Simulation summary

| formula | space group | functional | T_c (μ* = 0.10, no 4f moments) [K] | T_c (μ* = 0.16, no 4f moments) [K] |
|---|---|---|---|---|
| TmPdSn | P-62m, #189 | r²SCAN | 0.17 | 0.00 |